{"compound": "calcium nickel tin germanide CaNiSn₂Ge", "space_group": "I4mm", "method": "r2SCAN+rVV10", "unit cell volume [Å³]": 214.5, "number of atoms in the cell": 10}
{"compound": "barium niobium oxide Ba₂Nb₂O₇", "space_group": "Cmc2₁", "method": "HSE06", "unit cell volume [Å³]": 665.7, "number of formula units Z": 4, "volume per atom [Å³]": 15.13}
{"compound": "palladium selenide PdSe", "space_group": "P4₂/m", "method": "r2SCAN", "unit cell volume (16 atoms) [Å³]": 320.8, "volume per atom [Å³]": 20.05}
{"compound": "Pb₃SiO₈", "space_group": "R3̄", "method": "PBEsol", "unit cell volume (hexagonal axes, Z = 3) [Å³]": 408.2, "volume per atom [Å³]": 11.34}
{"compound": "Y₂SiO₅", "space_group": "Pnma", "method": "PBEsol", "unit cell volume [Å³]": 473.6, "number of atoms in the cell": 32}
{"compound": "intermetallic TiNbMn₂", "space_group": "P4/mmm", "method": "r2SCAN", "unit cell volume (Z = 1) [Å³]": 54.92, "volume per atom [Å³]": 13.73}
{"compound": "hcp Zn", "space_group": "P6₃/mmc", "method": "PBE", "unit cell volume [Å³]": 27.83, "number of atoms in the cell": 2}
{"compound": "intermetallic Cs₅Au₂Bi", "space_group": "C2/m", "method": "PBE", "unit cell volume [Å³]": 2103, "number of formula units Z": 4}
{"compound": "Na2CrTiN4", "space_group": "I-4", "method": "r2SCAN", "unit cell volume (Z = 2) [Å³]": 218.2}
{"compound": "BaSrCaAg3O6", "space_group": "Cm", "method": "r2SCAN", "unit cell volume (Z = 2) [Å³]": 362.1}
{"compound": "barium zinc germanide BaZnGe", "space_group": "P6₃/mmc", "method": "PET-MAD-S 1.6 (machine-learned potential)", "unit cell volume [Å³]": 164.4, "number of formula units Z": 2}
{"compound": "SnPtS₂SeTe", "space_group": "Cm", "method": "vdW-DF3-opt1", "unit cell volume (12 atoms) [Å³]": 270.9}
{"compound": "RbYTlInI₆", "space_group": "R3", "method": "PBEsol", "unit cell volume (hexagonal axes, Z = 3) [Å³]": 1372, "volume per atom [Å³]": 45.73}
{"compound": "scandium aluminum indium nitride Sc₂AlInN₄", "space_group": "Pmm2", "method": "PET-OMat-S (machine-learned potential)", "unit cell volume [Å³]": 89.69, "number of formula units Z": 1}
{"compound": "FeCo6Ni2", "space_group": "C2/m", "method": "MACE-MPA-0 (machine-learned potential)", "unit cell volume [Å³]": 199.1, "number of atoms in the cell": 18, "volume per atom [Å³]": 11.06}
{"compound": "GeSb₂Te₄", "space_group": "I4̄m2", "method": "LDA", "unit cell volume [Å³]": 427.6, "number of formula units Z": 2, "volume per atom [Å³]": 30.54}
{"compound": "lithium barium iridium fluoride LiBaIrF₆", "space_group": "P3̄1c", "method": "r2SCAN", "unit cell volume [Å³]": 278.5, "number of atoms in the cell": 18}
{"compound": "indium aluminum phosphide InAl₃P₄", "space_group": "Pmm2", "method": "PBEsol+D3(BJ)", "unit cell volume [Å³]": 170.6, "number of atoms in the cell": 8}
{"compound": "manganese iron phosphide MnFe₃P₂", "space_group": "Pm", "method": "r2SCAN", "unit cell volume (18 atoms) [Å³]": 204.3}
{"compound": "Lu2Sn2O7", "space_group": "Fd-3m", "method": "r2SCAN", "unit cell volume (Z = 8) [Å³]": 1097}
{"compound": "Mg₂Hg₄Se₃S₃", "space_group": "P1", "method": "r2SCAN", "unit cell volume (12 atoms) [Å³]": 318.3}
{"compound": "cesium nickel vanadium iodide Cs₂NiVI₆", "space_group": "Fm3̄m", "method": "r2SCAN+rVV10", "unit cell volume (40 atoms) [Å³]": 1448}
{"compound": "TlHSO₄", "space_group": "P2₁/c", "method": "r2SCAN+rVV10", "unit cell volume [Å³]": 388.6, "number of atoms in the cell": 28}
{"compound": "intermetallic Ta₁₀NiPt", "space_group": "C2/m", "method": "EAM (force field)", "unit cell volume [Å³]": 417.1, "number of atoms in the cell": 24}
{"compound": "intermetallic Hf₂TaW₃Sn₂", "space_group": "Cm", "method": "PBEsol", "unit cell volume (Z = 4) [Å³]": 596.3}
{"compound": "hafnium tin arsenide Hf₆Sn₂As", "space_group": "P6̄2m", "method": "r2SCAN", "unit cell volume (Z = 1) [Å³]": 188.7, "volume per atom [Å³]": 20.97}
{"compound": "intermetallic ZrTa₂Ga₄", "space_group": "I4/mmm", "method": "r2SCAN", "unit cell volume (Z = 2) [Å³]": 237.0, "volume per atom [Å³]": 16.93}
{"compound": "sodium magnesium neptunium chloride NaMgNpCl₆", "space_group": "P3̄1c", "method": "r2SCAN+rVV10", "unit cell volume [Å³]": 467.5, "number of atoms in the cell": 18}
{"compound": "zirconium nickel arsenide Zr₂NiAs₂", "space_group": "P6₃/mmc", "method": "HSE06", "unit cell volume (10 atoms) [Å³]": 172.6, "volume per atom [Å³]": 17.26}
{"compound": "Hg₃Al₃S₃IBr₂", "space_group": "P31m", "method": "PET-OMat-S+D3(BJ) (machine-learned potential)", "unit cell volume (Z = 1) [Å³]": 333.3}
{"compound": "CsMn2PO", "space_group": "I4mm", "method": "r2SCAN+rVV10", "unit cell volume (Z = 2) [Å³]": 203.9, "volume per atom [Å³]": 20.39}
{"compound": "AgNi2Pd2Sn", "space_group": "Imm2", "method": "r2SCAN", "unit cell volume (12 atoms) [Å³]": 182.0, "volume per atom [Å³]": 15.17}